Simulation summary

crystal  method  remark  glass-limit thermal conductivity at 300 K from Cahill's formula [W/(m·K)]  high-temperature minimum thermal conductivity (Cahill model) [W/(m·K)]  longitudinal elastic wave speed [km s⁻¹]  transverse sound velocity [km s⁻¹]
amorphous Ge23Sb18Si18Se41  r²SCAN+rVV10  a learned potential made the glass; its conductivities tend to be high  0.35  0.36  2.82  1.59
melt-quenched amorphous TaAlO<sub>x</sub> (Ta:Al = 57:43)  r²SCAN+rVV10  a learned potential made the glass  0.90  0.99  4.65  2.56
amorphous C74H26 at 1.792 g/cm³  r²SCAN+rVV10  a learned potential made the glass  1.7  2.6  9.06  5.21
melt-quenched amorphous As–Sb–Te–Se (28 at.% As, 6 at.% Sb, 52 at.% Te and 14 at.% Se)  r²SCAN+rVV10  a learned potential made the glass; its conductivities tend to be high  0.23  0.24  2.15  1.13
amorphous Ge30Sb15Se37Te18  r²SCAN+rVV10  a learned potential made the glass; its conductivities tend to be high  0.29  0.29  2.42  1.33
melt-quenched amorphous Si–N–O (74 at.% Si, 17 at.% N and 9 at.% O, ρ = 2.383 g/cm³)  r²SCAN+rVV10  a learned potential made the glass  1.1  1.4  7.81  4.58
melt-quenched amorphous Al-Si-O-N (cation ratio Al:Si = 50:50, N/(N+O) = 0.06)  r²SCAN+rVV10  a learned potential made the glass  1.3  1.6  6.96  4.00
melt-quenched amorphous SnInSiGaO<sub>x</sub> (Sn:In:Si:Ga = 56:20:15:9)  r²SCAN+rVV10  a learned potential made the glass  0.98  1.1  5.30  2.77
amorphous As13Sb10Te53Se24  r²SCAN+rVV10  a learned potential made the glass; its conductivities tend to be high  0.23  0.24  2.15  1.13
amorphous Si61Y39 oxynitride with 20% N  r²SCAN+rVV10  a learned potential made the glass  1.1  1.3  5.99  3.28
amorphous Sn80Zn20 oxide  r²SCAN+rVV10  a learned potential made the glass  0.96  1.1  5.23  2.64
melt-quenched amorphous Sb–Se (36 at.% Sb and 64 at.% Se)  r²SCAN+rVV10  a learned potential made the glass; its conductivities tend to be high  0.26  0.26  2.20  1.18
melt-quenched amorphous Sb–Te–Se (18 at.% Sb, 52 at.% Te and 30 at.% Se)  r²SCAN+rVV10  a learned potential made the glass; its conductivities tend to be high  0.24  0.24  2.20  1.16
melt-quenched amorphous Sb–Te–Se (59 at.% Sb, 23 at.% Te and 18 at.% Se)  r²SCAN+rVV10  a learned potential made the glass; its conductivities tend to be high  0.26  0.27  2.36  1.29
melt-quenched amorphous SiC (atomic ratio Si:C = 53:47, ρ = 2.259 g/cm³)  r²SCAN+rVV10  a learned potential made the glass  1.4  1.8  8.76  5.65
amorphous Si69Mg31 oxynitride with 64% N  r²SCAN+rVV10  a learned potential made the glass  1.5  2.0  8.55  4.88
melt-quenched amorphous Ge–Sb–Se (28 at.% Ge, 36 at.% Sb and 36 at.% Se)  r²SCAN+rVV10  a learned potential made the glass; its conductivities tend to be high  0.33  0.33  2.68  1.49
melt-quenched amorphous Ge–As–Te (27 at.% Ge, 36 at.% As and 37 at.% Te)  r²SCAN+rVV10  a learned potential made the glass; its conductivities tend to be high  0.31  0.32  2.58  1.44
melt-quenched amorphous In–Ge–Se (10 at.% In, 38 at.% Ge and 52 at.% Se)  r²SCAN+rVV10  a learned potential made the glass; its conductivities tend to be high  0.37  0.38  2.89  1.60
melt-quenched amorphous Hf-Mg-Al-O-N (cation ratio Hf:Mg:Al = 74:19:7, N/(N+O) = 0.48)  r²SCAN+rVV10  a learned potential made the glass  0.95  1.1  5.08  2.69
amorphous Sn13Se87  r²SCAN+rVV10  a learned potential made the glass; its conductivities tend to be high  0.24  0.24  2.06  1.10
melt-quenched amorphous titanium zirconium oxide (Zr/(Ti+Zr) = 0.29)  r²SCAN+rVV10  a learned potential made the glass  1.2  1.4  6.46  3.34
melt-quenched amorphous Si–Te (49 at.% Si and 51 at.% Te)  r²SCAN+rVV10  a learned potential made the glass; its conductivities tend to be high  0.33  0.33  2.85  1.61
amorphous Al76Si24 oxynitride with 37% N  r²SCAN+rVV10  a learned potential made the glass  1.5  2.1  8.59  4.87
amorphous Zr47Ti31Hf11Mg11 oxide  r²SCAN+rVV10  a learned potential made the glass  1.1  1.3  6.10  3.12
melt-quenched amorphous Ge–Te–S (19 at.% Ge, 47 at.% Te and 34 at.% S)  r²SCAN+rVV10  a learned potential made the glass; its conductivities tend to be high  0.26  0.27  2.29  1.27
melt-quenched amorphous SiBPO<sub>x</sub> (Si:B:P = 54:31:15)  r²SCAN+rVV10  a learned potential made the glass  0.96  1.1  5.03  3.02
melt-quenched amorphous Si-La-O-N (cation ratio Si:La = 63:37, N/(N+O) = 0.22)  r²SCAN+rVV10  a learned potential made the glass  0.97  1.1  5.38  2.98
melt-quenched amorphous As–Te–Se (14 at.% As, 74 at.% Te and 12 at.% Se)  r²SCAN+rVV10  a learned potential made the glass; its conductivities tend to be high  0.22  0.22  2.08  1.10
melt-quenched amorphous InSnGaWO<sub>x</sub> (In:Sn:Ga:W = 41:23:19:17)  r²SCAN+rVV10  a learned potential made the glass  0.87  0.96  4.69  2.42
amorphous Si79Ca21 oxide  r²SCAN+rVV10  a learned potential made the glass  1.0  1.1  5.60  3.29
melt-quenched amorphous aluminum yttrium oxide (Al<sub>0.79</sub>Y<sub>0.21</sub>O<sub>1.5</sub>)  r²SCAN+rVV10  a learned potential made the glass  1.3  1.6  6.98  3.76